Sr2PrSbO6 (space group P21/c); r2SCAN (remark: 4f moments left out); net spin moment 0.0 μB per atom